Calculated properties

## C19H13NO (P-1, no. 2)
HSE06 results
computed band-gap energy: 3.07 eV

## Ba4Ti3O10 (Fmm2, no. 42)
r2SCAN results
Fröhlich coupling constant α for electrons: 3.35
E_b (electron polaron): 268 meV
polaron effective mass m*_p (electron): 4.6 m0
average longitudinal optical (LO) phonon energy: 76 meV

## CdZn4Se4S (Imm2)
r2SCAN+rVV10 results
magnetic moment per atom: 0.00 μB/atom

## KSrPS4 (Pnma, no. 62)
r2SCAN+rVV10 results
G: 7 GPa
modulus of elasticity: 19 GPa